Calculated properties

Q: What does DFT (r2SCAN) give for FrPtTl in C2/m?
A: The energy above hull (E_hull) is 30 meV atom⁻¹, the electronic density of states at the Fermi level N(EF) is 0.48 per eV per atom, the bare electronic specific heat coefficient γ is 3.39 mJ/(mol K²), the volumetric mass density is 9.96 g cm⁻³ and the energy of formation including the spin-orbit interaction is -0.159 eV atom⁻¹.

Task: estimate the r2SCAN+rVV10 result for Cs3Y2US6 in C2/m.
Answer: energy above hull (E_hull) 6 meV atom⁻¹, crystal binding energy relative to isolated atoms 4.99 eV atom⁻¹, electronic density of states at the Fermi level N(EF) 0.13 per eV per atom, bare electronic specific heat coefficient γ 3.7 mJ/(mol K²), volumetric mass density 4.76 g cm⁻³ and energy of formation including the spin-orbit interaction -2.024 eV atom⁻¹

Task: estimate the DFT-PBEsol result for Lu2YAlO6 in R-3.
Answer: softest optical mode frequency at q = 0 (negative if unstable) 117.7 1/cm, relative permittivity εr (electronic contribution, averaged over directions) 4.221, direction-averaged CLTE at 300 K 4.337 10⁻⁶/K, overall Grueneisen parameter (T = 300 K) 0.673, Cp at 300 K 195.7 J/(mol K) and S at 298.15 K 197.6 J/(mol K)

Task: estimate the DFT (r2SCAN) result for Sr4PtO6 in R-3c.
Answer: CV at 50 K 46 J/(mol K), CV at 100 K 113 J/(mol K), CV at 200 K 195 J/(mol K), CV at 298 K 230 J/(mol K), CV at 600 K 262 J/(mol K) and CV at 1000 K 270 J/(mol K)

Task: estimate the r2SCAN, harmonic result for Ca4SnS5 in C2/m.
Answer: upper-to-lower edge frequency ratio of the lowest phonon band gap (r2SCAN, 1 if no gap) 1, r2SCAN ZPE 33.6 meV atom⁻¹ and S_vib(298 K, r2SCAN) 312 J/(mol K)

Task: estimate the DFT (r2SCAN) result for YAu8In2 in C2/m.
Answer: energy above hull (E_hull) 57 meV atom⁻¹, crystal binding energy relative to isolated atoms 3.63 eV atom⁻¹, electronic density of states at the Fermi level N(EF) 0.29 per eV per atom, bare electronic specific heat coefficient γ 7.5 mJ/(mol K²), volumetric mass density 14.99 g cm⁻³ and energy of formation including the spin-orbit interaction -0.330 eV atom⁻¹

Q: What does DFT (r2SCAN) give for GdCu4Au in F-43m?
A: The energy above hull (E_hull) is 0.0 meV atom⁻¹, the crystal binding energy relative to isolated atoms is 4.15 eV atom⁻¹, the electronic density of states at the Fermi level N(EF) is 0.49 per eV per atom, the bare electronic specific heat coefficient γ is 6.90 mJ/(mol K²) and the volumetric mass density is 11.31 g cm⁻³.

Task: estimate the PBEsol+DMFT result for Ti6ZnSi in Pm-3.
Answer: electronic specific-heat coefficient γ 30.352 mJ/(mol K²)

Q: What does r2SCAN+rVV10 give for a-HfO2-SiO2-Al2O3 (molar ratio 57.8:35.3:7) (remark: a learned potential made the glass)?
A: The phonon entropy Sph (T = 300 K) is 2.14 k_B per atom and the phonon zero-point energy is 82.4 meV atom⁻¹.

Q: What does DFT (r2SCAN) give for N-phase NaNbO3?
A: The CV at 50 K is 13.5 J/(mol K), the CV at 100 K is 43.5 J/(mol K), the CV at 200 K is 81.0 J/(mol K), the CV at 298 K is 98.5 J/(mol K), the CV at 600 K is 116.5 J/(mol K) and the CV at 1000 K is 121.5 J/(mol K).

Task: estimate the DFT (r2SCAN) result for Nb7Mo5 in Cmmm.
Answer: energy above hull (E_hull) 39 meV atom⁻¹, crystal binding energy relative to isolated atoms 6.18 eV atom⁻¹, electronic density of states at the Fermi level N(EF) 0.70 per eV per atom, bare electronic specific heat coefficient γ 19.8 mJ/(mol K²) and volumetric mass density 9.26 g cm⁻³

Task: estimate the DFT (r2SCAN) result for LiMgAlF6 in P321.
Answer: CV at 50 K 14.4 J/(mol K), CV at 100 K 58.5 J/(mol K), CV at 200 K 135.9 J/(mol K), CV at 298 K 173.7 J/(mol K), CV at 600 K 209.7 J/(mol K) and CV at 1000 K 218.7 J/(mol K)

Task: estimate the DFT (r2SCAN) result for SrAg2Si2 in I4/mmm.
Answer: CV at 50 K 44.0 J/(mol K), CV at 100 K 82.0 J/(mol K), CV at 200 K 109.0 J/(mol K), CV at 298 K 117.0 J/(mol K), CV at 600 K 122.5 J/(mol K) and CV at 1000 K 124.0 J/(mol K)

Q: What does DFT (r2SCAN) give for Sc4Au2In5 in P2/m?
A: The energy above hull (E_hull) is 27 meV atom⁻¹, the crystal binding energy relative to isolated atoms is 3.79 eV atom⁻¹, the electronic density of states at the Fermi level N(EF) is 0.46 per eV per atom, the bare electronic specific heat coefficient γ is 11.9 mJ/(mol K²), the volumetric mass density is 7.91 g cm⁻³ and the energy of formation including the spin-orbit interaction is -0.633 eV atom⁻¹.

Task: estimate the r2SCAN+rVV10 result for Sc2Te5O13 in P-1.
Answer: CV at 50 K 70 J/(mol K), CV at 100 K 174 J/(mol K), CV at 200 K 316 J/(mol K), CV at 298 K 388 J/(mol K), CV at 600 K 464 J/(mol K) and CV at 1000 K 486 J/(mol K)

Task: estimate the DFT (r2SCAN) result for Ca3IrCu in Pmmn.
Answer: energy above hull (E_hull) 48 meV atom⁻¹, crystal binding energy relative to isolated atoms 3.69 eV atom⁻¹, electronic density of states at the Fermi level N(EF) 0.32 per eV per atom, bare electronic specific heat coefficient γ 3.80 mJ/(mol K²), volumetric mass density 5.00 g cm⁻³ and energy of formation including the spin-orbit interaction -0.224 eV atom⁻¹